r2SCAN gives TaRuSb (F-43m) a powder d$_{eff}$ of 32.8 pm/V, a largest second-harmonic generation d coefficient for all-parallel polarisations of 44.8 pm/V, an optical index n of 4.199 and a nonlinear optical Miller delta δ$_{M}$ of 0.007 pm/V.